crystal	symmetry	theory	result
Ba6N2Se3	R-3c	DFT-HSE06	total magnetic moment per formula unit 0.00 μB
Gd$_{2}$Pd	Pnma	DFT-r2SCAN	total magnetic moment per formula unit 15.5 μB
HgTaS$_{2}$	Pbcm	rev-vdW-DF2	magnetic moment per formula unit 0.00 μB
Bi$_{2}$MnNiO$_{6}$	P2$_{1}$/c	DFT-r2SCAN	total spin moment per formula unit 5.0 μB